Simulation summary

When Cd₂Mn₃O₈ (C2/m) is calculated with r2SCAN+U fit to orders, Monte Carlo, the Curie temperature T_C by total-energy mapping is 47 K.

When picotpaulite (TlFe₂S₃) is calculated with DFT (r2SCAN), the magnetic polarization J is 0.00 T and the lowest energy among non-FM spin configurations, referenced to FM is -525 meV per magnetic atom.

We ran PBE+D3(BJ) on a free-standing 2D crystal of In₃Ga₅Se₈ (Cm) (1 ML) and found that its cleavage energy E_cl is 0.3 J m⁻².